Calculated properties

## 10 µm of 4H-BN, doped to 5e16 cm⁻³
VASP (mBJ) results
breakdown voltage: 2830 V
E_crit: 8.67 MV/cm
electron drift velocity v_d at breakdown: 0.890 10⁷ cm/s